Computed values

r2SCAN meta-GGA gives CoNi2CuN in No. 123 a second-order elastic constant C11 of 384 GPa, a second-order elastic constant C12 of 129 GPa, a second-order elastic constant C13 of 125 GPa, a second-order elastic constant C33 of 404 GPa, a second-order elastic constant C44 of 71.1 GPa and a second-order elastic constant C66 of 36.8 GPa.
r²SCAN+rVV10 gives Au2O(SeO3)2 in Pba2 (at 300 K) a 50% quantile of the κ_L-weighted phonon frequency distribution of 35 1/cm and a 90% quantile of the κ_L-weighted phonon frequency distribution of 134 1/cm.
r²SCAN+D4 gives ordered LiMg0.5Zn0.5N in No. 160 a low-frequency dielectric constant of 11.7.
r²SCAN+rVV10 with HSE06 band edges gives a hexagonal La(0001) contact on NaHF2(01-12) (remark: this method failed a lab check: a barrier's change between two metals on one substrate) an electron Schottky barrier of 1.40 eV and a hole Schottky barrier of 8.01 eV.
N12 gives Bi2ScAlO6 in R3 (-0.75% biaxial strain in the (0001) plane) a calculated band gap E_g of 3.11 eV.
r2SCAN meta-GGA gives the orthorhombic ZnGeN2(1 1 0) surface (ZnN-terminated, with Zn beneath, from the bulk band edges) a CBM depth below vacuum of 4.30 eV.
r2SCAN meta-GGA predicts that ScAgSn in No. 186 has a mean Bader basin volume V_Bader of Sc of 12.8 Å³, a mean Bader basin volume V_Bader of Ag of 23.4 Å³ and a mean Bader basin volume V_Bader of Sn of 28.3 Å³.
r2SCAN meta-GGA gives Cu6FeTiSe8 in P-42m an on-site magnetic moment m_Fe of 2.98 Bohr magnetons and an on-site magnetic moment m_Ti of -0.03 Bohr magnetons.
r2SCAN meta-GGA gives Mg2NiSi in No. 194 a reflectivity at 450 nm of 48 %, a reflectivity at 550 nm of 50 %, a reflectivity at 633 nm of 48 % and a reflectivity at 650 nm of 48 %.
r²SCAN + spin-orbit coupling gives electron transport in tetragonal Ruddlesden-Popper Sr3Hf2O7 a (S²σ/τ)_max at T = 900 K subject to abs(S) ≥ 100 μV/K of 24 ×10¹⁰ W/(m K² s).
r²SCAN+U predicts that Fe2Pt2O7 in No. 2 has a modulus of rigidity (G) of 69 GPa and a Young's modulus of 183 GPa.
r²SCAN+rVV10 gives C4H4AgN3O2 in Pca21 a convex hull distance ΔE_hull of 250 meV/atom, a cohesive energy E_c of 4.78 eV per atom and a ρ of 2.76 g/cc.
r2SCAN meta-GGA gives the Y2Co3Al9(1 1 0) surface in No. 63 (Al-terminated, with YCo2Al5 beneath) an outward displacement of the outermost Al atoms relative to the slab centre of -0.04 angstrom.
r²SCAN+D3(BJ) predicts that AuCu in No. 221 (ε_biax = +2.4% in the (001) plane, all other strains zero) has a calculated band gap E_g of 0.00 eV.
BEEF-vdW predicts that the Nb4InC2Bi(11-20) surface in No. 187 (thickness t = 8.1 Å) has a work function Φ of 4.11 eV.
r²SCAN+U predicts that Mn2(CO3)3 in No. 2 has a volume per atom of 13.9 A^3/atom.